Computed values

TaWV2S8 [P3m1, #156] was studied in r2SCAN+rVV10 (remark: another spin order may be lower), where its net moment equals 2.55 μB/formula unit.
Within r2SCAN+rVV10, RbNaMn2O4 [Pmmn] is found to have a total magnetic moment of 0.00 μB/formula unit.
tetragonal BiOCl was studied in r2SCAN+D4, where its magnetic moment equals 0.00 μB per formula unit.
Within MS1, Fe4Ir [I4/m, #87] is found to have a magnetic moment per formula unit of 10.61 μB.
Within r2SCAN+rVV10, Ba3EuBr4F4 [P4mm] is found to have a total spin moment of 7.00 μB/formula unit.
Np2SbO2 [I4/mmm, #139] was studied in r2SCAN+rVV10, where its M_tot per f.u. equals 0.00 μB.
RuIr3 [I4/mmm, #139] was studied in DFT-r2SCAN, where its magnetic moment per formula unit equals 0.00 μB.
Li2Mg2S3 [R-3m, #166] was studied in HSE06+D3, where its net magnetic moment equals 0.00 μB/formula unit.
Within DFT-PBEsol, HfMnZn [Ama2] is found to have a magnetic moment of 0.00 μB/formula unit.
Within DFT-HSE06, Mn2FeCo [I4/mmm, #139] (remark: another spin order may be lower) is found to have a total spin moment of 11.40 μB/formula unit.
Sr7Ti2O11 [I4/mmm, #139] was studied in DFT-r2SCAN, where its net moment equals 0.00 μB/formula unit.
H2IBrO2 [P-1, #2] was studied in PBE+D3, where its magnetic moment equals 0.00 μB/formula unit.
Within HISS, FeIr2Co [P4/mmm, #123] (remark: other calculations of this phase find no net moment) is found to have a net magnetic moment of 6.35 μB per formula unit.
CaTa2O6 [Cmc21] was studied in DFT-r2SCAN, where its M_tot per f.u. equals 0.00 μB.
GdScTe2 [R-3m] was studied in DFT-PBEsol (remark: another spin order may be lower), where its magnetic moment equals 6.75 μB/formula unit.
Within DFT-PBEsol, LaNbO4 [I41/amd, #141] is found to have a total spin moment per formula unit of 0.00 μB.
TbFe2GeN [Cmcm, #63] was studied in DFT-r2SCAN (remark: 4f moments left out), where its magnetic moment per formula unit equals 0.00 μB.
Within DFT-r2SCAN, MnNi3CuZn [C2] is found to have a total magnetization of 5.29 μB per formula unit.
Within DFT-r2SCAN, PuRu [Pm-3m, #221] (remark: doubtful) is found to have a net magnetic moment of 4.27 μB per formula unit.
Within r2SCAN+rVV10, Li2AgAlB4 [R-3m, #166] is found to have a M_tot per f.u. of 0.00 μB.
Within DFT-r2SCAN, Hf10Ta2Be4HgSi8Te4 [C2/m, #12] is found to have a net moment per formula unit of 0.00 μB.
Within DFT-HSE06, Nd3GaO6 [Cmc21] (remark: 4f moments left out) is found to have a net magnetic moment of 0.00 μB/formula unit.
Within DFT-r2SCAN, NaLiAl2Te4 [I-4, #82] is found to have a total spin moment of 0.00 μB per formula unit.
Within DFT (LDA), NiCr2O4 [Fd-3m, #227] is found to have a total spin moment of 3.99 μB/formula unit.